First-principles data

CdGa₂O₄ spinel by a learned potential, harmonic, on a structure that the potential relaxed and DFT didn't => upper-to-lower edge frequency ratio of the lowest phonon band gap (machine-learning potential, 1 if no gap) 1.03, MLIP zero-point energy E_ZPE 67.4 meV/atom, harmonic lattice entropy at 298 K from ML force field phonons 131.6 J/(mol K)
CaScCF in Pmmn by PET-MAD, harmonic, on a structure that the potential relaxed and DFT didn't => upper-to-lower edge frequency ratio of the lowest phonon band gap (machine-learning potential, 1 if no gap) 1.08, MLIP zero-point energy E_ZPE 53.0 meV/atom, harmonic lattice entropy at 298 K from ML force field phonons 86.4 J/(mol K)
Rb2Sb3Te6 in C2/m by a learned potential, harmonic, on a structure that the potential relaxed and DFT didn't => upper-to-lower edge frequency ratio of the lowest phonon band gap (machine-learning potential, 1 if no gap) 1, MLIP zero-point energy E_ZPE 15.7 meV/atom, harmonic lattice entropy at 298 K from ML force field phonons 551 J/(mol K)
AlSbTeZn in Pmn2₁ by a learned potential, harmonic, on a structure that the potential relaxed and DFT didn't => upper-to-lower edge frequency ratio of the lowest phonon band gap (machine-learning potential, 1 if no gap) 1.08, MLIP zero-point energy E_ZPE 31.0 meV/atom, harmonic lattice entropy at 298 K from ML force field phonons 145.2 J/(mol K)
(H3O)4HfRuF12 in P-1 by a learned potential, harmonic, on a structure that the potential relaxed and DFT didn't => upper-to-lower edge frequency ratio of the lowest phonon band gap (machine-learning potential, 1 if no gap) 1.04, MLIP zero-point energy E_ZPE 162.2 meV/atom, harmonic lattice entropy at 298 K from ML force field phonons 516 J/(mol K)
Ca2PdZrO6 in P21/m by PET-MAD, harmonic, on a structure that the potential relaxed and DFT didn't => upper-to-lower edge frequency ratio of the lowest phonon band gap (machine-learning potential, 1 if no gap) 1, MLIP zero-point energy E_ZPE 65.2 meV/atom, harmonic lattice entropy at 298 K from ML force field phonons 183 J/(mol K)
FeO₆SbV in P4₂nm by a learned potential, harmonic, on a structure that the potential relaxed and DFT didn't => upper-to-lower edge frequency ratio of the lowest phonon band gap (machine-learning potential, 1 if no gap) 1, MLIP zero-point energy E_ZPE 75.3 meV/atom, harmonic lattice entropy at 298 K from ML force field phonons 142.2 J/(mol K)
HfN₃NiY in Pnma by PET-MAD, harmonic, on a structure that the potential relaxed and DFT didn't => upper-to-lower edge frequency ratio of the lowest phonon band gap (machine-learning potential, 1 if no gap) 1.29, MLIP zero-point energy E_ZPE 65.3 meV/atom, harmonic lattice entropy at 298 K from ML force field phonons 120.6 J/(mol K)
BeBi₁₈CIn₄Zr₃₀ in P31m, element: C by a learned potential, harmonic, on a structure that the potential relaxed and DFT didn't => upper-to-lower edge frequency ratio of the lowest phonon band gap (machine-learning potential, 1 if no gap) 1.72, MLIP zero-point energy E_ZPE 27.1 meV/atom, harmonic lattice entropy at 298 K from ML force field phonons 2020 J/(mol K), carbon phonon band centre from a machine-learned interatomic potential 416 1/cm, √⟨u²⟩ per Cartesian direction for C at T = 298 K (machine-learned force field) 0.086 Å
Co₂N₃ScSr₂ in Cmc2₁ by PET-OMat, harmonic, on a structure that the potential relaxed and DFT didn't => upper-to-lower edge frequency ratio of the lowest phonon band gap (machine-learning potential, 1 if no gap) 1.25, MLIP zero-point energy E_ZPE 56.2 meV/atom, harmonic lattice entropy at 298 K from ML force field phonons 200.0 J/(mol K)
AlCd₄PTe₄ in P2₁ by PET-MAD, harmonic, on a structure that the potential relaxed and DFT didn't => upper-to-lower edge frequency ratio of the lowest phonon band gap (machine-learning potential, 1 if no gap) 1, MLIP zero-point energy E_ZPE 25.5 meV/atom, harmonic lattice entropy at 298 K from ML force field phonons 431 J/(mol K)
AgAl₂F₁₂Na₅ in R3 by a learned potential, harmonic, on a structure that the potential relaxed and DFT didn't => upper-to-lower edge frequency ratio of the lowest phonon band gap (machine-learning potential, 1 if no gap) 1.03, MLIP zero-point energy E_ZPE 52.6 meV/atom, harmonic lattice entropy at 298 K from ML force field phonons 498 J/(mol K)